Calculated properties

r²SCAN+U predicts that crednerite (CuMnO2) has a total magnetic moment of 0.00 μB per formula unit.